[HSE06] BiSc(BO3)2 in #148, hydrogen in an interstitial position: (+/−) thermodynamic transition level above the valence band edge = 3.31 eV, (+/−) thermodynamic transition level below the conduction band edge = 1.82 eV
[DD-RSH-CAM] Cs2Te2 (cesium telluride) in #55, antimony dopant on a tellurium site: (+/0) thermodynamic transition level above the valence band edge = 0.27 eV, (+/0) thermodynamic transition level below the conduction band edge = 2.15 eV, (0/−) thermodynamic transition level above the valence band edge = 1.15 eV, (0/−) thermodynamic transition level below the conduction band edge = 1.27 eV
[DD-RSH-CAM] YScO2Se in #11, selenium vacancy (remark: further charges may be stable): (2+/+) thermodynamic transition level above the valence band edge = 2.02 eV, (2+/+) thermodynamic transition level below the conduction band edge = 1.81 eV, (+/0) thermodynamic transition level above the valence band edge = 2.75 eV, (+/0) thermodynamic transition level below the conduction band edge = 1.08 eV
[DD-RSH-CAM] Si2(CN2)N2 in Aea2, interstitial Mo: (3+/2+) thermodynamic transition level above the valence band edge = 1.77 eV, (3+/2+) thermodynamic transition level below the conduction band edge = 5.69 eV
[HSE06] glassy Sc2O3, chlorine in an interstitial position, avg. over sites (remark: this method failed its lab check; a learned potential made the glass): (+/0) thermodynamic transition level above the valence band edge = 2.13 eV, (+/0) thermodynamic transition level below the conduction band edge = 3.35 eV, (0/−) thermodynamic transition level above the valence band edge = 1.19 eV, (0/−) thermodynamic transition level below the conduction band edge = 4.30 eV, (+/−) thermodynamic transition level above the valence band edge = 1.66 eV, (+/−) thermodynamic transition level below the conduction band edge = 3.83 eV
[r2SCAN with HSE06 band edges] La2Zr2O7 in Fd-3m, N on O's site, site 48f at 0.42 0.12 0.12: (3+/2+) thermodynamic transition level above the valence band edge = 1.75 eV, (3+/2+) thermodynamic transition level below the conduction band edge = 3.85 eV
[r2SCAN with HSE06 band edges] Ag2SiSe3 in #14, selenium-on-silicon antisite defect (remark: further charges may be stable): (0/−) thermodynamic transition level above the valence band edge = 0.99 eV, (0/−) thermodynamic transition level below the conduction band edge = 0.69 eV, (−/2−) thermodynamic transition level above the valence band edge = 1.09 eV, (−/2−) thermodynamic transition level below the conduction band edge = 0.59 eV
[HSE06] BaTi2O5 (barium titanium oxide) in #62, hydrogen in an interstitial position: (+/0) thermodynamic transition level above the valence band edge = 3.74 eV, (+/0) thermodynamic transition level below the conduction band edge = 0.79 eV